r2SCAN run on Ti6TaBi [Amm2] finished: N(EF) including spin-orbit coupling = 0.88 per eV per atom
r2SCAN run on ScTaRh2 [P4/mmm] finished: N(EF) including spin-orbit coupling = 0.84 per eV per atom, cohesive energy including spin-orbit coupling = 6.22 eV atom⁻¹
r2SCAN run on CePa9O20 [P-1] finished: N(EF) including spin-orbit coupling = 0.93 per eV per atom
r2SCAN run on BaTl2 [P63/mmc] finished: N(EF) including spin-orbit coupling = 0.09 per eV per atom
r²SCAN+rVV10 run on Y5Zn2Te2 [Cmce] finished: N(EF) including spin-orbit coupling = 0.62 per eV per atom
r2SCAN run on Ag4Au3Ge [Immm] finished: N(EF) including spin-orbit coupling = 0.30 per eV per atom
r2SCAN run on SmPdHg [P-62m] finished: N(EF) including spin-orbit coupling = 0.67 per eV per atom
r²SCAN+rVV10 run on Cu3TeS [P21/m] finished: N(EF) including spin-orbit coupling = 0.55 per eV per atom
r²SCAN+rVV10 run on AgBi2GeTe4 [P2/m] finished: N(EF) including spin-orbit coupling = 0.54 per eV per atom
r2SCAN run on Mg3Pd6Pt [P2_1/m] finished: N(EF) including spin-orbit coupling = 0.51 per eV per atom
r2SCAN run on FePd8Pt2 [C2/m] finished: N(EF) including spin-orbit coupling = 0.99 per eV per atom
r2SCAN run on V2MnIr [F-43m] finished: N(EF) including spin-orbit coupling = 0.09 per eV per atom, cohesive energy including spin-orbit coupling = 5.22 eV atom⁻¹
r²SCAN+rVV10 run on Sr2ZnBi2 [Ibam] finished: N(EF) including spin-orbit coupling = 0.10 per eV per atom
r2SCAN run on Ti3AuN [Cmcm] finished: N(EF) including spin-orbit coupling = 0.70 per eV per atom
r2SCAN run on W3B [Cmcm] finished: N(EF) including spin-orbit coupling = 0.48 per eV per atom, cohesive energy including spin-orbit coupling = 7.37 eV atom⁻¹
r2SCAN run on Ni5Pt2Cu2 [C2/m] finished: N(EF) including spin-orbit coupling = 0.98 per eV per atom, cohesive energy including spin-orbit coupling = 4.59 eV atom⁻¹
r2SCAN run on SrPt3Sn2 [P6/mmm] finished: N(EF) including spin-orbit coupling = 0.76 per eV per atom
r2SCAN run on La2Pd9Sb3 [Cmcm] finished: N(EF) including spin-orbit coupling = 0.45 per eV per atom
r2SCAN run on Cr5CoIr6 [Immm] finished: N(EF) including spin-orbit coupling = 0.79 per eV per atom, cohesive energy including spin-orbit coupling = 5.25 eV atom⁻¹
r2SCAN run on TaPd4Pt4 [I4/mmm] finished: N(EF) including spin-orbit coupling = 0.92 per eV per atom
r2SCAN run on TaVWMo3 [P2_1/m] finished: N(EF) including spin-orbit coupling = 0.49 per eV per atom
r²SCAN+rVV10 run on BaPtSb [P63/mmc] finished: N(EF) including spin-orbit coupling = 0.86 per eV per atom
r2SCAN run on Zr4Au3 [I4/mmm] finished: N(EF) including spin-orbit coupling = 0.45 per eV per atom
r2SCAN run on NbNi2Pt8 [C2/m] finished: N(EF) including spin-orbit coupling = 0.97 per eV per atom, cohesive energy including spin-orbit coupling = 5.45 eV atom⁻¹